| Compound | Space group | Functional | Result |
|---|---|---|---|
| CoAl6 | Cmcm, #63 | r2SCAN | ρ_calc 3.57 g/cm^3 |
| manganese orthogermanate (Mn2GeO4) | I-42d, #122 | HSE06 | average volume per atom 13 Å³/atom |
| K2AgP | Cmcm, #63 | r2SCAN and r2SCAN+rVV10 | high-frequency dielectric constant 5.96; ε_ion 4.20; refractive index 2.44; optical anisotropy Δn 0.593; optical reflectivity at photon energies below Eg 0.175; electronic polarizability 16.3 Å³ per formula unit |
| Tl2InUTe4 | P2/m, #10 | r2SCAN+rVV10 | average QTAIM charge of Tl 0.46 e; average QTAIM charge of In 0.84 e; average QTAIM charge of U 1.71 e; average QTAIM charge of Te -0.87 e |